formula, space group, theory, result
CmBS3, Pna21, r2SCAN meta-GGA, magnitude of the Cm spin magnetic moment with spin-orbit coupling 6.59 μB
Ni2Pt2Cu, Immm, r2SCAN meta-GGA, magnitude of the Ni spin magnetic moment with spin-orbit coupling 0.85 μB; magnitude of the Pt spin magnetic moment with spin-orbit coupling 0.22 μB; total spin magnetization with SOC 1.99 μB per formula unit